First-principles data

1. MgSnAsP (Cc, monoclinic): hybrid DFT (HSE06) volume of the unit cell 420.0 Å³, number of atoms in the cell 16, volume per atom 26.25 Å³
2. CaLaSe2 (R-3m, rhombohedral): SevenNet-l3i5 (machine-learned potential) conventional cell volume (hexagonal axes, 12 atoms) 329.1 Å³, volume per atom 27.43 Å³
3. Ga4Al2N5P (P3m1, trigonal): PET-OMAD-S (machine-learned potential) unit cell volume 146.8 Å³, number of formula units Z 1
4. SiSn (Pmma, orthorhombic): DFT-PBEsol volume of the unit cell 106.5 Å³, number of formula units Z 2
5. V(P2)(SO4) (P4/n, tetragonal): r²SCAN+U volume of the unit cell (16 atoms) 293.3 Å³
6. AlCu3 (Pmmn, orthorhombic): EAM (force field) (remark: doubtful: it relaxed to a cell whose proportions differ from the given one's by over 8%) unit-cell volume 105.6 Å³, number of atoms in the cell 8
7. C14H14I6Sn (Cc, monoclinic): hybrid DFT (HSE06) unit-cell volume (140 atoms) 2688 Å³
8. IrCo2Ag (Pmmm, orthorhombic): SevenNet-l3i5 (machine-learned potential) unit cell volume 54.96 Å³, number of formula units Z 1
9. Sr2ZrPbO6 (I4/m): DFT-PBEsol unit-cell volume 283.2 Å³, number of formula units Z 2, volume per atom 14.16 Å³
10. ZrWMo2N4 (P2/m, monoclinic): MACE-MPA-0 (machine-learned potential) unit cell volume 84.87 Å³, number of formula units Z 1
11. NaCu2O4 (I4_1/a, tetragonal): r²SCAN+U+rVV10 cell volume (28 atoms) 305.8 Å³, volume per atom 10.92 Å³
12. VNbO4 (P2_1, monoclinic): SevenNet-0 (machine-learned potential) volume of the conventional unit cell 140.6 Å³, number of formula units Z 2
13. Pd2AsTe (P-6m2, hexagonal): HISS unit-cell volume 76.97 Å³, number of atoms in the cell 4
14. MnS2 (manganese disulfide) (P6_3mc, hexagonal): optPBE-vdW cell volume 113.1 Å³, number of formula units Z 2
15. π-samarium borate (C2/c, monoclinic): DFT (r2SCAN) unit cell volume 695.4 Å³, number of atoms in the cell 60
16. Sr2ZnPAs (Cmc2_1, orthorhombic): DFT (r2SCAN) conventional cell volume (Z = 4) 526.5 Å³
17. RbCuSi2 (P4_2/mmc, tetragonal): DFT (r2SCAN) (remark: doubtful: two programs disagree under PBEsol) volume of the conventional unit cell 330.1 Å³, number of atoms in the cell 8
18. zinc-blende CdSe (F-43m): RPBE unit cell volume (8 atoms) 253.5 Å³
19. beta-HgS (F-43m): DFT (r2SCAN) volume of the unit cell (Z = 4) 209.3 Å³
20. Mo2ReSSe5 (Cm, monoclinic): rVV10 unit cell volume (Z = 2) 371.2 Å³
21. HfGe3O8 (P2/m, monoclinic): DFT (r2SCAN) volume of the unit cell (Z = 1) 121.2 Å³
22. HfZr4 (Immm): rev-vdW-DF2 volume of the unit cell 227.9 Å³, number of formula units Z 2, volume per atom 22.79 Å³
23. Sc5Pt2 (C2/c, monoclinic): DFT (r2SCAN) volume of the conventional unit cell 610.7 Å³, number of formula units Z 4, volume per atom 21.81 Å³
24. wurtzite gallium phosphide: DFT (LDA) cell volume V (4 atoms) 80.22 Å³, volume per atom 20.06 Å³
25. AgIn8Al7O24 (P-6m2): HSEsol cell volume V 433.2 Å³, number of formula units Z 1
26. GaSnSbO6 (P312, trigonal): hybrid DFT (HSE06) unit cell volume (9 atoms) 99.45 Å³
27. Mg2RuSn (F-43m, cubic): DFT (r2SCAN) conventional cell volume (16 atoms) 277.8 Å³
28. LiSiC2 (P-4n2): DFT (r2SCAN) volume of the unit cell (32 atoms) 486.4 Å³, volume per atom 15.20 Å³
29. K2LiIrBr6 (P-3m1, trigonal): PET-OMat-S (machine-learned potential) unit cell volume 320.7 Å³, number of formula units Z 1, volume per atom 32.07 Å³
30. ScAlN2 (P4/mmm, tetragonal): DFT-PBE volume of the unit cell 40.88 Å³, number of atoms in the cell 4
31. InNiO2 (C2/m): r²SCAN+rVV10 volume of the conventional unit cell (Z = 2) 96.10 Å³, volume per atom 12.01 Å³
32. Ta2Ge (Pnma): DFT (r2SCAN) unit cell volume 202.4 Å³, number of atoms in the cell 12, volume per atom 16.86 Å³